Computed values

According to r2SCAN+rVV10 with HSE06 band edges, a Te-on-Se antisite defect (TeSe) in Mg3 Se1 Te2 (Cc) (in the growth environment that most promotes this defect) has a formation energy E$_f$ of the defect with charge +1 for a Fermi level at the top of the valence band of -0.13 eV and a formation energy E$_f$ of the defect with charge 0 for a Fermi level at the top of the valence band of 0.01 eV.
According to r2SCAN meta-GGA, Ag2 Cu1 F6 (P2$_1$/c) has a volume magnetization μ$_{0M}$ of 0.27 T and a spin polarization at the Fermi level of -100 %.
According to r2SCAN meta-GGA, Ga3 O14 Sb1 Si2 Sr3 (P321) has an electron DOS effective mass of 0.44 m_e, a conduction band effective density of states N$_c$ at 300 K of 7.4e+18 cm^-3, an energy separation between the two lowest conduction bands of 2.48 eV, a hole eff. mass of 8.0 m_e, a hole DOS mass m$_{dh}$ of 13 m_e and a valence band effective density of states N$_v$ at 300 K of 1.2e+21 cm^-3.
According to r2SCAN meta-GGA, Y3Ni7Cu2 (R-3m) has an Y 4d orbital occupancy per atom of 2.3, an Y 4d-band center vs. E$_F$ (occupied states) of -2.61 eV, a Ni 3d orbital occupancy per atom of 8.9, a Ni 3d-band center vs. E$_F$ (occupied states) of -1.78 eV, a Cu 3d orbital occupancy per atom of 9.7 and a Cu 3d-band center vs. E$_F$ (occupied states) of -3.26 eV.
According to r2SCAN meta-GGA, Ca3 Ga5 Si5 Sr2 (P$\bar{6}$m2) has a Sr 4d partial density of states at the Fermi level per eV per Sr atom of 0.71, a Ca 3d partial density of states at the Fermi level per eV per Ca atom of 0.50, a Ga 4s partial density of states at the Fermi level per eV per Ga atom of 0.033, a Ga 4p partial density of states at the Fermi level per eV per Ga atom of 0.29 and a Si 3p partial density of states at the Fermi level per eV per Si atom of 0.18.
At the r2SCAN meta-GGA level, Mn3 Pd7(111) surface (C2/m) shows an E$_{surf}$ of 1.79 J m-2.
At the HSE06 hybrid DFT level, Ge substituting for Hf (GeHf) in a-HfSiO$_4$ (⟨…⟩ over sites) (remark: this method failed its lab check; a learned potential made the glass) shows an effective electron–electron correlation energy U (charge state -1) of -0.66 eV.
At the TASK level, Be2Zn2STe3 (Pmm2) (at 2 GPa) shows a photon energy at which the absorption coefficient reaches 10 μm⁻¹ of 4.002 eV, an optical reflectivity at a wavelength of 589 nm of 19.19 %, a real part of the complex refractive index at 589 nm of 2.559, a 589 nm extinction coefficient of 0.000, a real part of the complex refractive index at 193 nm of 2.928 and a 193 nm extinction coefficient of 2.558.
At the DFT (PBEsol) level, In3 Sn1 (Pm$\bar{3}$m) (remark: doubtful) shows a density of states N(E) averaged over approximately E$_F$ ± 0.2 eV of 0.434 states/eV per atom.
According to r2SCAN meta-GGA, a (100) slab of ferruccite (NaBF$_4$) (Cmcm) (F-terminated, with NaBF$_2$ beneath, from the bulk band edges) has a surface electron affinity (EA) of 1.06 eV.
According to r2SCAN+rVV10, I1 N3 Rb2 (P4/mbm) has a calculated direct band gap of 4.72 eV and a calculated band gap including spin-orbit coupling of 4.57 eV.
According to r2SCAN meta-GGA, As1 Li1 Sr1 (Pnma) has a D$_{calc}$ of 4.04 g/cm³, a ΔE vs. competing phases of -62 meV per atom and a cohesive energy of 3.29 eV atom⁻¹.
According to r2SCAN with spin–orbit coupling, CsCa(N$_3$)$_3$·H$_2$O (P$\bar{1}$) has a valence-band spin-splitting energy of 0.00 meV, an α (VB spin splitting) of 0.00 eV Å, a SOC-induced conduction-band spin splitting of 0.00 meV and a linear spin-splitting coefficient of the conduction band of 0.00 eV Å.
At the r2SCAN+rVV10 level, CdZnTe$_2$(112) [zincblende (110)] deposited on KSmS$_2$(10$\bar{1}$4) shows a work of separation of 0.41 J m-2, a shortest interfacial contact distance of 2.60 Å and an interface dipole (ID) of 1.00 eV.
At the r2SCAN meta-GGA level, Ge1 Mg4 Si1 (P4/mmm) (evaluated at temperature T = 300 K) shows a lattice thermal conductivity along the a axis of 8.0 W/m·K, a b-axis lattice thermal conductivity of 8.0 W/m·K and a c-axis lattice thermal conductivity of 7.3 W/m·K.
At the r2SCAN meta-GGA level, Ba2HIO6 (Cm) shows a Ba 5p orbital occupancy per atom of 5.9, an occupied Ba 5p band center relative to the valence band maximum of -10.36 eV, a H 1s orbital occupancy per atom of 0.3, an occupied H 1s band center relative to the valence band maximum of -6.36 eV, an I 5p orbital occupancy per atom of 1.5 and an occupied I 5p band center relative to the valence band maximum of -5.50 eV.
According to HSE06 hybrid DFT, Cu1 Gd2 Na1 S4 (Cmcm) has a calculated direct band gap of 1.98 eV.
At the r2SCAN+U shifted to the HSE06 gap level, Cl4 In1 U1 (C2/c) shows a refractive index extrapolated to infinite wavelength of 1.89, an optical permittivity ε$_{opt}$ of 3.56, a real part of the complex refractive index at 589 nm of 1.97, a long-wavelength refractive-index anisotropy of 0.038, a Δn(589 nm) of 0.047 and an Abbe's number of 11.
At the r2SCAN meta-GGA level, Al3 As4 In1 (P$\bar{4}$3m) shows a temperature coefficient of the band gap at 300 K of -0.46 meV/K, a band gap ZPR of -90 meV, a band-gap renormalisation ΔE$_g$ at T = 300 K of -181 meV, a temperature-induced bandgap shift from 0 K to 300 K of -91 meV and a mean ε$_∞$ of 9.00.
At the r2SCAN+rVV10 level, AgIn2PSe2 (I-4m2) shows a stiffness matrix element C$_{11}$ of 91.5 GPa, a stiffness matrix element C$_{12}$ of 33.3 GPa, a stiffness matrix element C$_{13}$ of 50.8 GPa, a stiffness matrix element C$_{33}$ of 76.6 GPa, a stiffness matrix element C$_{44}$ of 19.1 GPa and a stiffness matrix element C$_{66}$ of 10.6 GPa.
At the HSE06 hybrid DFT level, Sr2NiH5 (I4mm) shows a size of the largest magnetic moment inside any nickel atomic sphere of 0.81 Bohr magnetons.
According to r2SCAN+rVV10, Eu1 Sr1 Te2 (R$\bar{3}$m) has a magnetization M of 1.75 Bohr magnetons per atom.
According to r2SCAN meta-GGA, Ag1 H2 In1 P2 Sr2 (Pccm) has a formation energy per atom of -0.65 eV atom⁻¹.
According to r2SCAN+rVV10, sodium chloride (100) deposited on titanium dioxide (112) [I4$_1$/amd] has a work of separation of 0.531 J m-2, a shortest interfacial contact distance of 2.29 Å and an interface dipole (ID) of -0.892 eV.